DFT results

compound  space group  theory  result
Ca₂AsCl  C2/c  r2SCAN+rVV10 shifted to the HSE06 gap  principal refractive index at 589 nm (15° from a) 2.57; refractive index nb at 589 nm 2.64; n(589 nm) at 20° from c 2.78
sodium fluoride (100) [Fm3̄m]/germanium difluoride (011) [P2₁2₁2₁]  -  r2SCAN+rVV10  work of interfacial separation 0.341 J/m^2; shortest distance across the interface 2.10 Å; interface dipole Δ -0.552 eV